Simulation summary

| crystal | symmetry | theory | result |
|---|---|---|---|
| AlSiP3 | Pnma, orthorhombic | r²SCAN | elastic stiffness C44 68.2 GPa; elastic stiffness C55 71.4 GPa; elastic stiffness C66 61.0 GPa |
| C22H24O4S2 | P-1, triclinic | r2SCAN+rVV10 | elastic stiffness C11 20.2 GPa; elastic stiffness C12 5.7 GPa; elastic stiffness C13 14.6 GPa; elastic stiffness C22 19.6 GPa; elastic stiffness C23 8.5 GPa; elastic stiffness C33 24.0 GPa |
| PtLa4O7 | C2/m, monoclinic | r²SCAN | elastic stiffness C44 38.4 GPa; elastic stiffness C55 57.9 GPa; elastic stiffness C66 77.8 GPa; elastic stiffness C15 -6.6 GPa; elastic stiffness C25 -5.6 GPa; elastic stiffness C35 16.5 GPa |
| LaGeSi | Imma, orthorhombic | r²SCAN | elastic stiffness C11 110 GPa; elastic stiffness C12 43.8 GPa; elastic stiffness C13 63.8 GPa; elastic stiffness C22 109 GPa; elastic stiffness C23 74.1 GPa; elastic stiffness C33 98.3 GPa |